compound & space group & theory & remark & result \\
\hline
SnSiC2 & No. 160 & rev-vdW-DF2 & - & unit-cell volume (hexagonal axes) 326.8 Å³; number of formula units Z 6 \\
Hg2Cd2S3Se & No. 8 & PBEsol & - & unit-cell volume 416.5 Å³; number of formula units Z 2; volume per atom 26.03 Å³ \\
Nb2Ta3 & No. 139 & PET-OMat-S (machine-learned potential) & - & unit-cell volume 182.7 Å³; number of atoms in the cell 10 \\
IrC4N2H4Br2 & No. 65 & r²SCAN+rVV10 & doubtful & unit-cell volume (Z = 2) 317.7 Å³ \\
Ni2Co2SiGe3 & No. 6 & r2SCAN & - & unit-cell volume (8 atoms) 102.3 Å³; volume per atom 12.79 Å³ \\
SrMg5Pd2 & Immm & r2SCAN & - & unit-cell volume (16 atoms) 366.7 Å³ \\
Al4Cr & No. 229 & SCAN & - & unit-cell volume 179.8 Å³; number of atoms in the cell 10 \\
Ni2Nb5 & No. 139 & r²SCAN+rVV10 & - & unit-cell volume 221.0 Å³; number of formula units Z 2; volume per atom 15.79 Å³ \\
V4KO10 & No. 63 & MS2 & - & unit-cell volume (Z = 4) 796.2 Å³ \\
La2Ir2Te & P63/mmc & r²SCAN+rVV10 & - & unit-cell volume (10 atoms) 273.4 Å³; volume per atom 27.34 Å³ \\
Ga2MgCoSr & No. 123 & MACE-MPA-0 (machine-learned potential) & - & unit-cell volume 106.4 Å³; number of atoms in the cell 5 \\
sphalerite (ZnS) & - & LDA & - & unit-cell volume (Z = 4) 147.6 Å³ \\